Calculated properties

[DFT (r2SCAN)] Y3CoGa5 in P-62m: cell volume (Z = 1) = 172.0 Å³